DFT results

crystal & symmetry & functional & result \\
\hline
Ba$_4$SbPO & I4mm, No. 107 & r2SCAN+rVV10 & nearest neighbours (Ba–O) 2.55 Å; nearest neighbours (Ba–P) 3.20 Å; nearest neighbours (Ba–Sb) 3.51 Å \\
ScPaMoO6 & P-31c & r2SCAN meta-GGA & nearest neighbours (Mo–O) 2.03 Å; nearest neighbours (Sc–O) 2.16 Å; nearest neighbours (Pa–O) 2.19 Å \\
Mg$_4$Pd$_5$Pt$_4$ & I4/m, No. 87 & r2SCAN meta-GGA & nearest neighbours (Mg–Pd) 2.67 Å; nearest neighbours (Pd–Pt) 2.73 Å \\
Fe$_4$Rh$_5$Au & P4/mmm, No. 123 & r2SCAN meta-GGA & nearest neighbours (Fe–Rh) 2.51 Å; nearest neighbours (Rh–Au) 2.83 Å \\
PmPuN2I & P21/m & r2SCAN meta-GGA & nearest neighbours (Pu–N) 2.13 Å; nearest neighbours (Pm–N) 2.34 Å; nearest neighbours (Pm–I) 3.40 Å \\
La$_{12}$Ru$_6$Sn & Im$\bar{3}$, No. 204 & r2SCAN meta-GGA & nearest neighbours (La–Ru) 2.63 Å; nearest neighbours (La–Sn) 3.79 Å \\
ZrNi$_3$Zn$_9$ & C2/m, No. 12 & r2SCAN meta-GGA & nearest neighbours (Ni–Zn) 2.43 Å; nearest neighbours (Zr–Zn) 2.91 Å \\
AgCuIn2Te2Se2 & C2 & r2SCAN+rVV10 & nearest neighbours (Cu–Se) 2.43 Å; nearest neighbours (Cu–Te) 2.57 Å; nearest neighbours (In–Se) 2.63 Å; nearest neighbours (Ag–Se) 2.64 Å \\
Ba$_3$PtAg & Cmmm, No. 65 & r2SCAN meta-GGA & nearest neighbours (Ba–Pt) 3.10 Å; nearest neighbours (Ba–Ag) 3.39 Å \\
NaMnNpBr$_6$ & P$\bar{3}$1c, No. 163 & r2SCAN+U+rVV10 & nearest neighbours (Mn–Br) 2.70 Å; nearest neighbours (Np–Br) 2.89 Å; nearest neighbours (Na–Br) 2.96 Å \\
Ca$_2$Au$_{15}$Sb$_2$ & R$\bar{3}$m, No. 166 & r2SCAN meta-GGA & nearest neighbours (Au–Au) 2.75 Å; nearest neighbours (Sb–Sb) 2.92 Å; nearest neighbours (Ca–Au) 3.23 Å \\
UO$_2$F$_2$ (uranyl fluoride) & R$\bar{3}$m, No. 166 & r2SCAN+rVV10 & nearest neighbours (U–O) 1.75 Å; nearest neighbours (U–F) 2.43 Å \\
Hg$_3$CrSe$_2$F$_6$ & P$\bar{3}$m1, No. 164 & r2SCAN+U+rVV10 & nearest neighbours (Cr–F) 1.83 Å; nearest neighbours (Hg–Se) 2.48 Å \\
Rb2PtH6 & Fm-3m & r2SCAN meta-GGA & nearest neighbours (Pt–H) 1.64 Å; nearest neighbours (Rb–H) 3.05 Å \\
Ho$_3$ScO$_6$ & R$\bar{3}$, No. 148 & r2SCAN meta-GGA & nearest neighbours (Sc–O) 2.10 Å; nearest neighbours (Ho–O) 2.20 Å \\
Os$_2$Al$_3$ & I4/mmm, No. 139 & r2SCAN meta-GGA & nearest neighbours (Os–Al) 2.53 Å \\
RbRhS$_2$ & R$\bar{3}$m, No. 166 & r2SCAN meta-GGA & nearest neighbours (Rh–S) 2.42 Å; nearest neighbours (Rb–S) 3.22 Å \\
BaFePu$_2$N$_4$ & Cmcm, No. 63 & r2SCAN meta-GGA & nearest neighbours (Fe–N) 1.94 Å; nearest neighbours (Pu–N) 2.32 Å; nearest neighbours (Ba–N) 2.83 Å \\
Sr2CoSbO6 & C2/m & r2SCAN+U & nearest neighbours (Co–O) 1.90 Å; nearest neighbours (Sb–O) 1.97 Å; nearest neighbours (Sr–O) 2.57 Å \\
Mg$_2$Co$_3$Sb & R$\bar{3}$m, No. 166 & r2SCAN meta-GGA & nearest neighbours (Co–Co) 2.52 Å; nearest neighbours (Co–Sb) 2.55 Å; nearest neighbours (Mg–Mg) 2.90 Å \\
Fe$_3$Co$_5$ & C2, No. 5 & r2SCAN meta-GGA & nearest neighbours (Fe–Co) 2.43 Å; nearest neighbours (Co–Co) 2.45 Å \\
BaAg2O2 & I41/amd & r2SCAN meta-GGA & nearest neighbours (Ag–O) 2.08 Å; nearest neighbours (Ba–O) 2.58 Å \\
Ti$_4$InC$_2$Se & P$\bar{6}$m2, No. 187 & r2SCAN meta-GGA & nearest neighbours (Ti–C) 2.14 Å; nearest neighbours (Ti–Se) 2.60 Å; nearest neighbours (Ti–In) 3.03 Å \\
C$_{12}$H$_{13}$Fe$_2$NO$_6$S$_2$ & P$\bar{1}$, No. 2 & r2SCAN+rVV10 & nearest neighbours (H–C) 1.09 Å; nearest neighbours (C–O) 1.15 Å; nearest neighbours (N–C) 1.43 Å; nearest neighbours (Fe–C) 1.75 Å; nearest neighbours (C–S) 1.84 Å \\